First-principles data

1. cubic zirconium(IV) oxide: G0W0 from r2SCAN calculated band gap by G0W0 5.29 eV [experiment: band gap 5.8 eV (cubic fluorite, indirect)]
2. Bi$_{2}$MgO$_{4}$ (C2/m): G0W0 from r2SCAN calculated band gap by G0W0 3.52 eV
3. Sc$_{2}$Si$_{2}$O$_{7}$ (scandium pyrosilicate) (P2$_{1}$/c): G0W0 from r2SCAN calculated band gap by G0W0 8.06 eV